Simulation summary

crystal, symmetry, theory, remark, result
Ag₂CdGeSe₄, Aem2, PET-OMat-S (machine-learned potential), -, cell volume V (32 atoms) 877.0 Å³
Th2(CN2)N2, P-3m1, r²SCAN, -, cell volume V 114.8 Å³; number of atoms in the cell 7
MgTiOs₂, Cmmm, GGA-PBEsol, -, cell volume V 117.2 Å³; number of atoms in the cell 8
Na2PbO3, C2/m, GGA-PBE, -, cell volume V 328.3 Å³; number of formula units Z 4
MgPbS₂, Pmmn, GGA-PBEsol, -, cell volume V (Z = 2) 173.9 Å³
ScHf₂Cu₃, P4/mmm, TM, doubtful: the cell isn't fully relaxed, cell volume V (6 atoms) 98.98 Å³
Ti3Nb2Mn5, Cm, r²SCAN, -, cell volume V 1195 Å³; number of formula units Z 8; volume per atom 14.94 Å³
SrIn2S2Se2, Cccm, r²SCAN, -, cell volume V (Z = 4) 783.9 Å³